formula; space group; theory; result
Ce2Y3Sb3; P4/mmm, #123; PBE; "unit cell volume 228.0 Å³; number of formula units Z 1; volume per atom 28.50 Å³"
AgCuHgSnS4; I-4; SCAN+rVV10; unit cell volume (16 atoms) 359.6 Å³
Dy3Mn6Al2; I-42m, #121; PBE; "unit cell volume 782.3 Å³; number of formula units Z 4"
B2 TiOs; -; vdW-DF-cx; "unit cell volume 28.95 Å³; number of atoms in the cell 2; volume per atom 14.47 Å³"
Cu3Rh2PtNi2; Cm, #8; PBEsol; unit cell volume (Z = 2) 195.9 Å³
CaGeP2S6; P2_1, #4; r²SCAN; unit cell volume (Z = 2) 453.4 Å³
CaO; P6_3/mmc, #194; PBEsol; "unit cell volume 64.67 Å³; number of formula units Z 2; volume per atom 16.17 Å³"
Sb3Te7; C2; r²SCAN+rVV10; "unit cell volume 2643 Å³; number of atoms in the cell 80"
Na2FeSe2; Ibam; r²SCAN+rVV10; "unit cell volume 451.6 Å³; number of atoms in the cell 20"
Ti3HfCN3; R3m, #160; PET-MAD-S 1.6 (machine-learned potential); "unit cell volume (hexagonal axes) 246.6 Å³; number of atoms in the cell 24; volume per atom 10.28 Å³"
SrCoSn; Pnma, #62; PBE; "unit cell volume 276.8 Å³; number of formula units Z 4"
FeB2O4; C2/c, #15; r²SCAN; "unit cell volume 221.5 Å³; number of atoms in the cell 28; volume per atom 7.910 Å³"